Computed values

Formula & Symmetry & Case & Method & Remark & Computed band gap [eV] & experiment \\
\hline
SrTi2SnO6 (strontium titanium tin oxide) & R3m & - & hybrid DFT (HSE06) & - & 2.57 & - \\
Zr2Rh2Ga3 & C2/m & - & DFT (r2SCAN) & - & 0.00 & - \\
FrTmO2 (francium thulium oxide) & P6_3/mmc & - & hybrid DFT (HSE06) & 4f levels left out & 3.89 & - \\
ScFe2Si2 (scandium iron silicide) & Pbcm & - & DFT (r2SCAN) & - & 0.23 & - \\
La-Zn-Al compound La3Zn2Al & P4/mmm & - & HISS+SOC & - & 0.00 & - \\
BeSc2Se4 (beryllium scandium selenide) & Fd-3m & - & DFT (r2SCAN) & - & 0.51 & - \\
HfTiZr2O2 & P1 & at 1.5 GPa & DFT-PBEsol & - & 0.00 & - \\
LiPdGa2 & Fm-3m & - & AM05 & - & 0.00 & - \\
MnInAlSe4 (manganese indium aluminum selenide) & I-4 & - & hybrid DFT (HSE06) & - & 2.58 & - \\
Ta2TiSiC4 & P3m1 & (10-10)-plane biaxial strain: -1% & hybrid DFT (HSE06) & - & 0.00 & - \\
GeS & P21/m & - & r2SCAN+rVV10 & - & 0.77 & GeS (Pnma): band gap = 1.65 eV \\
GaRuO4 & I41md & - & hybrid DFT (HSE06) & - & 1.48 & - \\
AlS (aluminum sulfide) & C2/m & - & LDA (VWN) & - & 1.33 & - \\
Mg-Ta-Pd compound Mg2TaPd8 & C2/m & - & DFT (r2SCAN) & - & 0.00 & - \\
Ca2RuN2 (calcium ruthenium nitride) & C2/m & - & hybrid DFT (HSE06) & - & 0.00 & - \\
C10H9N & P2_1/c & - & r2SCAN+rVV10 & - & 3.00 & - \\